DFT results

Heusler GaZrNi2 (111) surface in Fm-3m, #225, top layer a half layer of Ni, then Ga / r2SCAN / work function φ: 4.49 eV
Zn2AgCu3Si2Te8 in C2, #5, under biaxial strain of +1% in the (010) plane / TASK / median optical transition energy: 4.543 eV
Mg2Te3O8 in C2/c, #15 / HSE06 / calculated Eg: 4.77 eV
Cd2BaCs3Cl9 in P-3m1, #164 / r2SCAN+rVV10 / ΔHf: -2.12 eV atom⁻¹
SnBeAsP in Cc, #9 / r2SCAN / percentage change in lattice constant a for a volume change of 1%: 0.33 / percent change in lattice parameter b per 1% change in volume: 0.34 / percent change in lattice parameter c per 1% change in volume: 0.33
β-TiAl2O5, F_O center, at (0, 0.04, 0.62), Wyckoff 8f / r2SCAN with HSE06 band edges / zero-phonon line (ZPL) for hole capture at q = 0: 3.83 eV / lattice relaxation energy for hole capture by the 0 charge state: 0.70 eV / avg. phonon energy (h⁺ capture at q = 0): 93 meV / lower bound on the electron–phonon coupling strength (Huang–Rhys S) for hole capture at defect charge 0: 7.5 / classical hole capture barrier (q = 0): 3.51 eV / PL band maximum ħω_max for radiative capture of a VBM hole in charge state 0: 3.13 eV
CuAl on diamond(111) / r2SCAN with HSE06 band edges (remark: this method failed its lab check) / n-type Schottky barrier height: 4.31 eV / p-type Schottky barrier height: 0.99 eV
Cr4CoIr3 in I4/mmm / r2SCAN / electronic DOS at the Fermi energy: 1.24 per eV per atom
Ca2ZnSn in Fm-3m / AM05 / volume per atom: 25.8 Å³ per atom
Cd3SeS2 in Fdd2, #43, Se_S center, 8a site at x = 0, y = 0, z = 0.13, growth conditions giving the lowest defect formation energy / r2SCAN+rVV10 with HSE06 band edges / formation energy with the Fermi level at midgap: 0.03 eV
Zn2MoO4(TeO3) in P21, Te on Zn's site, site 2a at 0.02 0 0.26, in the growth that favours it most / r2SCAN with HSE06 band edges (remark: further charges may be stable) / formation energy at the VBM for charge state +4: -5.65 eV / formation energy at the VBM for charge state +3: -4.50 eV / formation energy at the VBM for charge state +2: -3.90 eV / formation energy at the VBM for charge state +1: -0.68 eV / formation energy at the VBM for charge state 0: 1.89 eV / formation energy at the VBM for charge state -1: 5.66 eV
CoCaF4 in I4/mcm, #140 / r2SCAN+U / average Bader volume per Ca atom: 10.9 Å^3 / average Bader volume per Co atom: 10.2 Å^3 / average Bader volume per F atom: 13.2 Å^3